DFT results

Q: What does r²SCAN give for orthorhombic Y₂B₃ in No. 63?
A: The magnetic moment is 0.0 μB/atom.

Task: estimate the r²SCAN result for hexagonal Ni₅Th in No. 191.
Answer: magnetic moment 0.2 μB/atom